We ran r2SCAN, for its lowest face on Ti4MoB2HTe (I4/mcm) and found that its surface energy γ is 1.09 J/m2 and its electron work function is 3.77 eV.
When Zr5N6 (C2/m) is calculated with r2SCAN, for its lowest face, the surface energy γ is 1.30 J/m2 and the electron work function is 2.60 eV.